DFT results

PET-OMAD-S (machine-learned potential) run on MgZr3 (Pmmn) finished: cell volume = 174.4 Å³, number of formula units Z = 2